First-principles data

SevenNet-0 (machine-learned potential) gives BaSrFe2Rh2P4 (C222) a volume of the conventional unit cell of 374.8 Å³ and a number of formula units Z of 2.
HISS+SOC gives tetragonal VGe₂ (I4/mmm, #139) a unit-cell volume (Z = 2) of 83.91 Å³.
r²SCAN predicts that monoclinic Na₂BiInTe₄ (P2/m, #10) has a cell volume of 253.8 Å³, a number of atoms in the cell of 8 and a volume per atom of 31.73 Å³.
HSE gives MgCd2ZnTe4 (R3m) a volume of the unit cell (hexagonal axes) of 800.3 Å³ and a number of atoms in the cell of 24.
r²SCAN predicts that half-Heusler YPtSb has a unit cell volume (12 atoms) of 285.5 Å³.
r²SCAN gives Sn3Ge2 (P-3) a cell volume V of 2419 Å³ and a number of formula units Z of 16.
GGA-PBEsol gives monoclinic Ag₂In₂SSe₃ (C2, #5) a volume of the conventional unit cell of 421.4 Å³ and a number of formula units Z of 2.
SevenNet-0 (machine-learned potential) predicts that Cs4TiGeCl12 (R-3m) has a unit-cell volume (hexagonal axes, Z = 3) of 1787 Å³.
BLYP predicts that orthorhombic KTlSSe (I2₁2₁2₁, #24) (remark: doubtful: it relaxed to a cell whose proportions differ from the given one's by over 8%) has a unit cell volume of 602.3 Å³ and a number of formula units Z of 4.
OFR2 predicts that orthorhombic CuInSTe (I2₁2₁2₁, #24) has a unit cell volume of 399.9 Å³ and a number of formula units Z of 4.
rev-vdW-DF2 gives orthorhombic SiS (Imma, #74) a volume of the conventional unit cell of 190.6 Å³, a number of formula units Z of 4 and a volume per atom of 23.82 Å³.
GFN1-xTB (tight binding) predicts that CoNiSi2 (Pmc21) has a cell volume V of 103.7 Å³ and a number of atoms in the cell of 8.
r²SCAN gives tetragonal PdSe (P4₂/mbc, #135) a conventional cell volume of 963.8 Å³, a number of formula units Z of 24 and a volume per atom of 20.08 Å³.
r2SCAN+D3(BJ) gives monoclinic C₁₀Br₈N₂ (P2₁/c, #14) a unit cell volume of 831.3 Å³ and a number of atoms in the cell of 40.
r²SCAN gives rhombohedral Sr₃Lu₄O₉ (R32, #155) a conventional cell volume (hexagonal axes, Z = 3) of 735.1 Å³ and a volume per atom of 15.31 Å³.
r²SCAN predicts that trigonal Ba₂Mg(CO₃)₃ (P31c, #159) has a cell volume V of 402.0 Å³ and a number of formula units Z of 2.